crystal, symmetry, method, remark, result
tetragonal MgPd2Cu, No. 139, r2SCAN, -, total spin moment 0.00 μB per formula unit
triclinic MgMn2(PO4)2, No. 2, r2SCAN+U, -, total spin moment 0.00 μB per formula unit
monoclinic FrKMnBr4, No. 11, r2SCAN+U+rVV10, -, magnetic moment 0.00 μB/formula unit
tetragonal CoPt2Fe2, No. 107, HSE06, another spin order may be lower, total magnetic moment 9.37 μB per formula unit
K2PaF7, C2/c, r2SCAN+rVV10, -, magnetic moment 0.00 μB per formula unit
TiRh3Al2, Immm, r2SCAN, -, net magnetic moment 0.00 μB per formula unit
monoclinic LiBaInAs2, No. 14, r2SCAN+rVV10, -, total spin moment 0.00 μB per formula unit
cubic barium diiodide (BaI2), No. 225, r2SCANh, -, total magnetic moment per formula unit 0.00 μB
Mg7Zn16BeS24, Pm, r2SCANh, -, magnetic moment 0.00 μB per formula unit
orthorhombic Zr3Bi2Te, No. 63, r2SCAN+rVV10, -, magnetic moment 0.00 μB/formula unit
cubic ScPd6Al, No. 225, r2SCAN, -, total magnetic moment per formula unit 0.00 μB
tetragonal Cd2HfO4, No. 91, r2SCAN, -, net magnetic moment per formula unit 0.00 μB